First-principles data

r2SCAN meta-GGA run on Zr4PdGa (No. 97), (321)-oriented surface finished: surface energy per unit area = 1.83 J/m2
r2SCAN+rVV10 run on Sb2Te2S (No. 62), (301)-oriented surface (remark: perhaps lowered by a distortion) finished: surface energy per unit area = 0.33 J/m2
r2SCAN meta-GGA run on MgTi4Co5 (No. 166), (10-14)-oriented surface finished: surface energy per unit area = 2.50 J/m2
r2SCAN+D4 run on Te2SO7 (No. 31), (110)-oriented surface finished: surface energy per unit area = 0.46 J/m2
r2SCAN meta-GGA run on βII-Li3VO4, (010)-oriented surface finished: surface energy per unit area = 0.51 J/m2
r2SCAN meta-GGA run on TiGeSi (C2/c), (11-1) surface, ending in Ge over Si finished: surface energy per unit area = 1.34 J/m2
rev-vdW-DF2 run on LiNbOsSn (No. 216), (110)-oriented surface, t_film = 11.1 Å (remark: doubtful: it includes the strain energy of another functional's geometry) finished: surface energy per unit area = 2.03 J/m2
r2SCAN meta-GGA run on Ti2NiAl3 (No. 194), (11-20)-oriented surface finished: surface energy per unit area = 1.96 J/m2
r2SCAN meta-GGA run on Ba2BiNbO6 (No. 225), (110)-oriented surface finished: surface energy per unit area = 0.71 J/m2
r2SCAN meta-GGA run on EuCo2Al9 (P6/mmm), (11-20) surface, ending in half a plane of Al over 2 Al and EuCo2Al3 finished: surface energy per unit area = 1.52 J/m2
r2SCAN meta-GGA run on Zr3TiN4 (R-3m), (01-18) surface, ending in Zr3TiN4 over Zr3TiN4 finished: surface energy per unit area = 1.51 J/m2
r2SCAN+U run on BaMoOF4 (No. 57), (001)-oriented surface, terminated by half a plane of O over F finished: surface energy per unit area = 0.54 J/m2
RPBE run on Fe3Co4Ge2 (P-3m1), (01-12) surface finished: surface energy per unit area = 1.67 J/m2
r2SCAN meta-GGA run on Ca2Bi2O5 (No. 2), (001)-oriented surface finished: surface energy per unit area = 0.61 J/m2
r2SCAN+SOC run on Pt5Pd (P4/mmm), (110) surface, 7.8 Å film (remark: doubtful: it includes the strain energy of another functional's geometry) finished: surface energy per unit area = 2.00 J/m2
r2SCAN meta-GGA run on WFe2CoP2 (Pmn21), (120) surface finished: surface energy per unit area = 1.77 J/m2
r2SCAN+rVV10 run on CsAu3 (P-62m), (0001) surface finished: surface energy per unit area = 0.38 J/m2
r2SCAN meta-GGA run on LiSrMgSiN3 (No. 12), (11-2)-oriented surface finished: surface energy per unit area = 1.09 J/m2
MS-PBEl run on LiI (No. 225), (110)-oriented surface, t_film = 6.3 Å finished: surface energy per unit area = 0.18 J/m2
r2SCAN meta-GGA run on MgCdGe2P4 (No. 82), (102)-oriented surface finished: surface energy per unit area = 0.80 J/m2
r2SCAN meta-GGA run on Ru5Si3 (Pbam), (110) surface finished: surface energy per unit area = 2.34 J/m2
r2SCAN meta-GGA run on Ga2Nb3O8 (No. 8), (403)-oriented surface finished: surface energy per unit area = 0.79 J/m2
r2SCAN meta-GGA run on BiCuMgS3 (No. 11), (100)-oriented surface, terminated by S over Mg finished: surface energy per unit area = 0.34 J/m2
r2SCAN meta-GGA run on HfNi2Si2 (No. 139), (101)-oriented surface, terminated by half a plane of Hf over Ni finished: surface energy per unit area = 2.33 J/m2